Q: What does r2SCAN+U give for TlSr2CoO5 (space group Cmc21)?
A: The magnetic moment is 0.0 Bohr magnetons per atom.